* rhombohedral InB4AsSb4 (space group R3m): BEEF-vdW unit cell volume (hexagonal axes, 30 atoms) 637.9 Å³
* rhombohedral Lu6SeS12 (space group R-3): DFT (r2SCAN) conventional cell volume (hexagonal axes) 1269 Å³, number of atoms in the cell 57
* tetragonal Th2AuSb3 (space group P-4m2): DFT-PBE unit cell volume 171.2 Å³, number of atoms in the cell 6
* NaCl-type HfC: optB86b-vdW volume of the unit cell (8 atoms) 99.29 Å³, volume per atom 12.41 Å³
* trigonal W3Fe7Si2 (space group P3m1): DFT (r2SCAN) unit cell volume (12 atoms) 148.9 Å³
* monoclinic ZnSiPAs (space group Cc): DFT-PBEsol cell volume (16 atoms) 319.0 Å³
* orthorhombic CaIrAl2 (space group Cmcm): DFT (r2SCAN) cell volume (Z = 4) 321.3 Å³
* skutterudite Co2Ge3Te3: DFT (r2SCAN) unit cell volume (hexagonal axes) 1988 Å³, number of atoms in the cell 96
* rhombohedral In3Ga2NSb4 (space group R3m): DFT-PBE volume of the conventional unit cell (hexagonal axes, Z = 3) 888.1 Å³, volume per atom 29.60 Å³
* cubic CrFeCoSi (space group F-43m): DFT (LDA) (remark: doubtful) unit cell volume (16 atoms) 167.2 Å³
* cubic NiSiAs (space group F-43m): DFT (r2SCAN) cell volume V (12 atoms) 179.9 Å³
* ZnGeAs2 (space group R3m): vdW-DF-cx unit cell volume (hexagonal axes) 280.4 Å³, number of formula units Z 3
* Zn2SnGeN4 (space group Pmn21): r2SCAN+rVV10 cell volume V 195.8 Å³, number of formula units Z 2
* trigonal BaGa3Au2 (space group P-3m1): DFT-PBEsol conventional cell volume 132.0 Å³, number of atoms in the cell 6, volume per atom 21.99 Å³
* tetragonal KZn2Ga2 (space group P4/nmm): DFT-PBE volume of the unit cell 221.8 Å³, number of atoms in the cell 10
* monoclinic AgCu7O4 (space group P2/m): DFT (r2SCAN) unit cell volume (Z = 1) 161.5 Å³
* CdTl4Sb4S (space group R3m): PET-MAD-S 1.6 (machine-learned potential) unit cell volume (hexagonal axes, Z = 3) 1052 Å³
* trigonal TaMoSSe3 (space group P3m1): r2SCAN+D3(BJ) volume of the conventional unit cell (Z = 1) 123.8 Å³
* monoclinic Ba2PdRhO6 (space group C2/m): DFT (r2SCAN) conventional cell volume (Z = 4) 552.8 Å³
* NbCu3 (space group P4/mmm): DFT-PBEsol unit cell volume (Z = 1) 51.80 Å³
* cubic YScAuGa (space group F-43m): PET-OMat-S (machine-learned potential) unit cell volume (Z = 4) 346.3 Å³
* trigonal LuAgTe2 (space group P-3m1): DFT (r2SCAN) volume of the unit cell 112.0 Å³, number of atoms in the cell 4
* tetragonal Ta2Co (space group I4/mcm): DFT-PBEsol unit-cell volume 180.6 Å³, number of formula units Z 4
* monoclinic InGa2Al3As6 (space group Cm): PET-OMat-S (machine-learned potential) unit cell volume 589.5 Å³, number of atoms in the cell 24, volume per atom 24.56 Å³